crystal  symmetry  system  method  result  measured
Cs2AgCrCl6  R-3m  -  r2SCAN  density 3.79 g/cm³; energy above competing phases -9 meV/atom; cohesive energy 3.27 eV/atom  -
Hg2InSe3I  C2/m  -  r2SCAN+rVV10  density 7.27 g/cm³; energy above competing phases 87 meV/atom; cohesive energy 2.32 eV/atom  -
Eu3SiO5  I4/mcm  -  r2SCAN  density 7.52 g/cm³; cohesive energy 5.98 eV/atom  -
Li2BaSiSe4  I-42m  -  r2SCAN+rVV10  density 4.14 g/cm³; energy above competing phases -17 meV/atom; cohesive energy 4.06 eV/atom  density 4.16 g/cm³ (tetragonal, calculated from X-ray cell)
YCo4Al  P6222  -  r2SCAN  density 6.70 g/cm³; energy above competing phases 58 meV/atom; cohesive energy 4.64 eV/atom; states at Fermi level 0.83 per eV per atom  -
ilmenite-type ZnSnO3  R-3  -  r2SCAN  density 6.76 g/cm³; energy above competing phases 55 meV/atom; cohesive energy 4.37 eV/atom  -
Ga2Al2Te3Se  P3m1  -  r2SCAN+rVV10  density 4.66 g/cm³; energy above competing phases 27 meV/atom; cohesive energy 3.48 eV/atom  -
SrLaLuO4  Pmc21  -  r2SCAN+rVV10  density 7.22 g/cm³; energy above competing phases 24 meV/atom; cohesive energy 6.76 eV/atom  -
Rb2AgO2  Immm  -  r2SCAN  density 5.42 g/cm³; energy above competing phases 89 meV/atom; cohesive energy 2.88 eV/atom  -
δ-TiH2  -  -  r2SCAN  density 3.88 g/cm³; energy above competing phases -60 meV/atom; cohesive energy 3.66 eV/atom; states at Fermi level 0.50 per eV per atom  density 3.752 g/cm³ (fcc); TiH2 (phase not stated): cohesive energy 3.59 eV per atom
OsAl2  I4/mmm  no spin  r2SCAN  density 9.79 g/cm³; cohesive energy 5.73 eV/atom  -
UAu2Bi2  P-3m1  -  r2SCAN  density 12.27 g/cm³; energy above competing phases 76 meV/atom; cohesive energy 3.59 eV/atom; states at Fermi level 0.90 per eV per atom  -